ZrMoO5 (space group C2/c), electrons by HSE06 with spin–orbit coupling -> maximum power factor divided by relaxation time at 300 K 6.8 ×10¹⁰ W/(m K² s), maximum power factor divided by relaxation time at 600 K 18 ×10¹⁰ W/(m K² s), maximum power factor divided by relaxation time at 900 K 24 ×10¹⁰ W/(m K² s)
PbRuTeO6 (space group P312) by LAK -> magnetization M 0.22 Bohr magnetons per atom
NiGaCrO₄ (space group P4₁22, tetragonal) by r²SCAN+U (remark: without LO-TO splitting) -> top zone-centre optical mode 729 cm-1
La₂TiO₅(100) [Pnma]/Si(110) [Fd3̄m] interface, fit 4 by r²SCAN+rVV10 with HSE06 band edges -> valence band offset Ev(film) − Ev(substrate) -3.73 eV, conduction band offset Ec(film) − Ec(substrate) 0.245 eV
InGa₅Bi₆ (space group P3m1, trigonal) by MACE-MPA-0+D3(BJ) (machine-learned potential) -> ΔHf 0.07 eV atom⁻¹
BeNi7Al16O32 (space group Cm) by r²SCAN+U -> ΔHf -2.80 eV atom⁻¹
SrMgB2O5 (space group P21/c), at 300 K by r²SCAN -> percentage ratio of third-order to harmonic forces under classical thermal sampling 13, four-phonon scattering as a percentage of all scattering of heat-carrying phonons 16, tunnelling contribution as a percentage of thermal conductivity 21
lithium tetraselenophosphate (space group I4̄2m, tetragonal) by LDA+U -> lowest zone-center optical phonon frequency (negative if imaginary) 43.24 cm-1, ε∞ (isotropic average) 5.582, n_avg (long-wavelength limit, mean over directions) 2.363
MgCdZn₂Te₄ (space group Amm2, orthorhombic) by ωB97X -> theoretical lowest direct bandgap 6.215 eV
Hf₂ZrMn (space group Cmcm, orthorhombic) by r²SCAN -> DOS at the Fermi level (SOC included) 0.72 per eV per atom, cohesive energy including spin-orbit coupling 5.21 eV atom⁻¹
MgHgCd₂S₄ (space group I4̄2m, tetragonal) by r²SCAN -> shear modulus 17 GPa, Young's modulus E 47 GPa
ZnMnGa₄Se₈ (space group P4̄, tetragonal), evaluated at temperature T = 600 K by r²SCAN+rVV10 -> phonon thermal conductivity 3.1 W/(m K), isotope-pure lattice thermal conductivity (LTC) 3.2 W/(m K), polycrystalline lattice thermal conductivity (100 nm grain size) 2.0 W/(m K), lattice thermal diffusivity 1.8 mm²/s, constant-volume heat capacity 1.69 MJ/(m³ K), heat-capacity-weighted anharmonic linewidth-to-frequency ratio in percent 1.9
ordered RhIn₀.₂Al₀.₈ (space group P4/mmm, tetragonal) by r²SCAN -> plasma frequency 4.6 eV, vF,rms 0.65 ×10⁶ m/s, ħω_ln 18 meV, Allen–Dynes root-mean-square phonon frequency ω2 23 meV, Eliashberg function moment 2∫ω α²F(ω) dω 90 meV², phonon energy at which the cumulative electron-phonon coupling λ(ω) reaches half its total 18 meV
LiH2As3O9 (space group P21/c) by HSE06 -> theoretical energy band gap 5.23 eV
KSnBrI2 (space group P21/m) by rVV10 -> directional harmonic mean hole mass ⟨1/mh*⟩⁻¹ 1.056 m0, Voigt–Reuss–Hill shear modulus 7.05 GPa, E_Hill 18.07 GPa, Voigt-Reuss-Hill Poisson ratio ν_VRH 0.282
KCa₁₂Si₄O₁₈(SO₄)₂F (space group R3̄m, rhombohedral) by r²SCAN -> dimensionless Fröhlich coupling strength for electrons 2.83, electron polaron binding energy 173 meV, effective mass of the electron polaron 0.98 m0, Fröhlich α (holes) 14.1, mean polar LO phonon energy 59 meV
Cd3HgTe4 (space group R3m), +1.5% uniaxial strain along [1-100] by r²SCAN-L -> theoretical energy band gap 0.40 eV; vs experiment: Cd0.75Hg0.25Te (alloy, F-43m): optical gap = 1.15 eV (film, electrodeposited as x = 0.72, annealed at 300 C with Hg loss, optical absorption)
RaBi₂O₆ (space group P3̄1m, trigonal) by r²SCAN -> cell volume per atom 18.1 Å3/atom
Au₄Al (space group I4/m, tetragonal) by r²SCAN -> Au–Al nearest-neighbor distance 2.64 Å
CrTaNbO₆ (space group P4₂nm, tetragonal) by PBEsol+U -> highest LO frequency of the IR-active modes 775 cm-1
rock salt strontium monoxide (space group Fm3̄m, cubic) by r²SCAN -> dimensionless Fröhlich coupling strength for electrons 2.56, electron polaron binding energy 154 meV, effective mass of the electron polaron 0.91 m0, Fröhlich α (holes) 4.31, polaron binding energy Ep (holes) 268 meV, polaron effective mass mp* (holes) 4.9 m0
CoTaTe2 (space group P3m1), holes by r²SCAN with spin–orbit coupling (remark: The undoped crystal's own electrons and holes change the coefficient by 10 μV/K or more up to 10¹⁹ per cm³ at 600 K and up to 10²⁰ at 900 K, and the second set's often at heavier doping and lower temperature too. Those values hang on the gap, and on giving electrons and holes the same relaxation time. r2SCAN usually makes a gap too narrow. HSE06 gives these bands a gap of 0.70 eV) -> 900 K Seebeck coefficient when doped to 1e+18 carriers per cubic centimeter 26 uV/K, 900 K Seebeck coefficient when doped to 1e+19 carriers per cubic centimeter 66 uV/K, 900 K Seebeck coefficient when doped to 1e+20 carriers per cubic centimeter 233 uV/K, 900 K Seebeck coefficient when doped to 1e+21 carriers per cubic centimeter 124 uV/K
La2PdPt4Si3 (space group P-4m2) by r²SCAN -> real part of the dielectric function at 633 nm 0.42, ε″(633 nm) 15
SrAgGe2O6 (space group C2/c) by r²SCAN -> mean net atomic charge of Ag from Bader analysis 1.01 e, mean net atomic charge of Sr from Bader analysis 1.65 e, mean net atomic charge of Ge from Bader analysis 2.47 e, mean net atomic charge of O from Bader analysis -1.27 e
As₈Te₉ (space group R3̄m, rhombohedral), electrons in the conduction band by HSE06 with spin–orbit coupling -> 300 K Seebeck coefficient when doped to 1e+18 carriers per cubic centimeter -70 uV/K, 300 K Seebeck coefficient when doped to 1e+19 carriers per cubic centimeter -77 uV/K, 300 K Seebeck coefficient when doped to 1e+20 carriers per cubic centimeter -47 uV/K
TlCu(SeO₄)(OH) (space group P2₁/m, monoclinic) by r²SCAN+U -> mean net atomic charge of Tl from Bader analysis 0.84 e, mean net atomic charge of Cu from Bader analysis 1.30 e, mean net atomic charge of H from Bader analysis 0.62 e, mean net atomic charge of Se from Bader analysis 2.92 e, mean net atomic charge of O from Bader analysis -1.14 e
GdSbO₂Br₂ (space group P4mm, tetragonal) by r²SCAN+rVV10 -> magnitude of the Sb quadrupole coupling constant 129 MHz, highest pure quadrupole resonance frequency of antimony 38.7 MHz, electric field gradient Vzz at O 5.30 ×10²¹ V/m², asymmetry parameter of the electric field gradient at O 0.89, magnitude of the O quadrupole coupling constant 3.28 MHz, highest pure quadrupole resonance frequency of oxygen 0.883 MHz
ZrCuGeAs (space group P4/nmm, tetragonal), electrons in the conduction band by r²SCAN with spin–orbit coupling (remark: The undoped crystal's own electrons and holes change the coefficient by 10 μV/K or more up to 10²¹ per cm³ at 300 K, up to 10²¹ at 600 K and up to 10²¹ at 900 K, and the second set's often at heavier doping and lower temperature too. Those values hang on the overlap, and on giving electrons and holes the same relaxation time. r2SCAN can close a real gap) -> 600 K Seebeck coefficient when doped to 1e+18 carriers per cubic centimeter -16 uV/K, 600 K Seebeck coefficient when doped to 1e+19 carriers per cubic centimeter -16 uV/K, 600 K Seebeck coefficient when doped to 1e+20 carriers per cubic centimeter -16 uV/K, 600 K Seebeck coefficient when doped to 1e+21 carriers per cubic centimeter -14 uV/K
Li₂CeNdO₂Te₂ (space group P4mm, tetragonal) by r²SCAN (remark: 4f levels left out) -> E above hull 12 meV per atom, ρ 5.78 g/cm3, total magnetization excluding the 4f moments of neodymium 0.00 μB per formula unit, ΔHf (incl. SOC) -2.422 eV atom⁻¹
Fe₅Pb (space group P4/mmm, tetragonal), alternating spin-up and spin-down (110) planes by r²SCAN -> cell volume per atom 14.5 Å3/atom
Y₂CoPt₄Ge₃ (space group P4̄m2, tetragonal) by r²SCAN -> saturation magnetization 0.14 T, spin polarization ratio at the Fermi level -7 %
Sb2AsTe (space group R-3m) by LDA (remark: doubtful) -> DOS near EF (about ±0.2 eV) 0.623 states/eV per atom, mean Fermi speed 10.29 10⁵ m/s